{"formula": "ZrTiGe2", "sg": "Pmmn", "xc": "PET-OMAD-S (machine-learned potential)", "cell volume V (8 atoms) [Å³]": 137.7, "volume per atom [Å³]": 17.21}
{"formula": "Fe3WO6", "sg": "#2", "xc": "PBE+U", "cell volume [Å³]": 239.6, "number of formula units Z": 2}
{"formula": "LaZr2Pd9", "sg": "#123", "xc": "r2SCAN", "volume of the conventional unit cell [Å³]": 201.6, "number of formula units Z": 1}
{"formula": "TiNb2O3", "sg": "#123", "xc": "r2SCAN+U", "unit cell volume [Å³]": 72.48, "number of atoms in the cell": 6}
{"formula": "Ti2V2CN3", "sg": "#166", "xc": "PBEsol", "volume of the unit cell (hexagonal axes) [Å³]": 215.8, "number of formula units Z": 3}
{"formula": "Ti3InO", "sg": "#63", "xc": "r2SCAN", "cell volume V [Å³]": 297.4, "number of formula units Z": 4, "volume per atom [Å³]": 14.87}
{"formula": "Ra2CaH2O2", "sg": "#139", "xc": "HSE06", "unit-cell volume (Z = 2) [Å³]": 288.3}
{"formula": "Ca5MgSSe5", "sg": "Cm", "xc": "r2SCAN", "unit cell volume (Z = 2) [Å³]": 593.2}
{"formula": "BaTaAg", "sg": "#164", "xc": "r2SCAN", "cell volume V (Z = 4) [Å³]": 407.0}
{"formula": "Li3YSb2", "sg": "P-3m1", "xc": "mBEEF", "cell volume (Z = 1) [Å³]": 125.3}
{"formula": "Mn2AlO4", "sg": "Imma", "xc": "PBE", "volume of the conventional unit cell (Z = 4) [Å³]": 297.0}
{"formula": "RbVBr5", "sg": "#44", "xc": "r2SCAN+U+rVV10", "unit cell volume [Å³]": 556.2, "number of atoms in the cell": 14}
{"formula": "Ni2PdCuSn4", "sg": "#10", "xc": "r2SCAN", "unit cell volume (8 atoms) [Å³]": 145.4}
{"formula": "Pt4Cu3AgBi8", "sg": "#164", "xc": "r2SCAN", "unit-cell volume [Å³]": 366.4, "number of atoms in the cell": 16}
{"formula": "Ge", "xc": "PBE", "cell volume V (8 atoms) [Å³]": 191.8, "volume per atom [Å³]": 23.98}
{"formula": "Cs3KIn6", "sg": "#119", "xc": "PBEsol", "conventional cell volume [Å³]": 763.1, "number of formula units Z": 2, "volume per atom [Å³]": 38.15}
{"formula": "Ca3CdO4", "sg": "#139", "xc": "HSE06", "volume of the unit cell [Å³]": 217.1, "number of formula units Z": 2}
{"formula": "Y4Rh3Zn", "sg": "#123", "xc": "r2SCAN", "unit-cell volume (Z = 1) [Å³]": 164.4, "volume per atom [Å³]": 20.55}
{"formula": "Hf2CrSi6", "sg": "C222", "xc": "MACE-MPA-0 (machine-learned potential)", "cell volume V (Z = 2) [Å³]": 268.8}
{"formula": "InGaS3", "sg": "#160", "xc": "rev-vdW-DF2", "unit cell volume (hexagonal axes, Z = 3) [Å³]": 310.0}
{"formula": "Bi2InO4F", "sg": "#12", "xc": "r2SCAN", "unit-cell volume (Z = 2) [Å³]": 225.1}
{"formula": "TiZr", "sg": "Pmmn", "xc": "PET-MAD-S 1.6 (machine-learned potential)", "volume of the unit cell [Å³]": 82.76, "number of atoms in the cell": 4}
{"formula": "Pd3Bi2S2", "sg": "#199", "xc": "r2SCAN", "unit-cell volume [Å³]": 590.5, "number of formula units Z": 4}
{"formula": "C13H10Cl2N2PtS", "sg": "#2", "xc": "r2SCAN+rVV10", "unit cell volume (Z = 2) [Å³]": 653.7}